DFT results

At the TPSS level, titanium rhodium arsenide (TiRhAs) (space group F$\bar{4}$3m, cubic) shows a unit cell volume (Z = 4) of 201.8 Å³.